First-principles data

1. AlTaO4 (aluminum orthotantalate) (#115): DFT (PBE) cell volume V 60.59 Å³, number of atoms in the cell 6, volume per atom 10.10 Å³